r2SCAN meta-GGA run on Zr5Mn4Cu (P4/mmm) finished: computed VBM–CBM gap = 0.00 eV
r2SCAN meta-GGA run on Sb₉ZnZr₅ (P4/n) finished: plasma energy ħω_p = 2.21 eV, v_F,rms = 3.77 ×10⁵ m/s, ρλ = 43.2 ×10⁻¹⁶ Ω m², lowest plasma frequency ω_p = 1.23 eV, maximum plasma frequency = 2.56 eV, resistivity–mean free path product along the best axis = 33.0 ×10⁻¹⁶ Ω m²
r2SCAN with HSE06 band edges run on O₁₂WY₆ (R3̄), zirconium-for-yttrium substitution, at the chemical potential limit most favorable to the defect (remark: further charges may be stable) finished: formation energy E_f of the defect with charge +1 for a Fermi level at the top of the valence band = -3.15 eV, formation energy E_f of the defect with charge 0 for a Fermi level at the top of the valence band = 0.23 eV
r2SCAN meta-GGA run on TiV2C2 (Immm), (001) surface finished: E_vac − E_F = 2.64 eV
r2SCAN meta-GGA run on Ba₃Cl₂O₅Tb₂ (I4/mmm) finished: volume per atom = 20.6 Å^3/atom
r2SCAN+rVV10 run on Al₂MgS₄ (R3̄m) finished: Pugh's ratio B/G = 1.80, longitudinal wave velocity = 5.59 km/s, transverse sound velocity = 3.16 km/s, average sound velocity = 3.52 km/s, Θ_D = 382 K, minimum lattice thermal conductivity = 0.88 W m-1 K-1
r2SCAN meta-GGA run on Au₂SnSr (Pnma) finished: D(E_F) with spin-orbit interaction = 0.34 per eV per atom
r2SCAN meta-GGA run on CaAu2GaAl (P4/nmm) finished: ε_2^inter(3 eV) = 4.5, ε_2^inter(5 eV) = 5.4